{"formula": "Ni₂Zr₃S₆", "sg": "P31m, no. 157", "case": "start: r²SCAN, carriers: electrons", "xc": "G0W0@r²SCAN", "assured DOS mass m_d* for electrons from G₀W₀ [mₑ]": 2.08, "electron complexity factor (G0W0)": 3.3, "assured N_v*K* for electrons from one-shot GW": 3.3}